First-principles data

Crystal  Symmetry  Functional  Result
cubic Y6In2CO  Fm-3m, #225  DFT (r2SCAN)  L* (CIELAB colour) 77; colour parameter a* 5; b* 1; chroma C* 5
rhombohedral Rb3NaNp3S8  R-3m, #166  hybrid DFT (HSE06)  calculated bandgap 2.31 eV